Within r2SCAN + spin-orbit coupling, hole carriers in Sr$_{3}$BO$_{3}$P (P6$_{3}$/mmc, hexagonal) is found to have a maximum power factor divided by relaxation time at 300 K of 30 ×10¹⁰ W/(m K² s) and a maximum power factor divided by relaxation time at 600 K of 44 ×10¹⁰ W/(m K² s). Within r²SCAN, hole self-trapping in BeCd$_{2}$O$_{3}$ (Cmc2$_{1}$, orthorhombic) is found to have an energy gain of the trapped state over the delocalized state of 0.08 eV, a trap level above the valence band edge of 0.61 eV and a lattice deformation energy of 0.53 eV. PbCaLi (P$\bar{6}$m2, hexagonal) was studied in r²SCAN, where its Drude plasma frequency equals 2.6 eV, its RMS Fermi speed equals 0.46 ×10⁶ m/s, its electron–phonon coupling-weighted log-average phonon energy ħω_log equals 11 meV, its Allen–Dynes root-mean-square phonon frequency ω$_{2}$ equals 18 meV, its λ⟨(ħω)²⟩ equals 95 meV² and its phonon energy ħω where cumulative λ(ω) reaches λ/2 equals 8.8 meV. Within r²SCAN, Ni$_{15}$ZrSi$_{4}$ (P4/mmm, tetragonal) is found to have an E$_{form}$ of -0.4 eV atom⁻¹.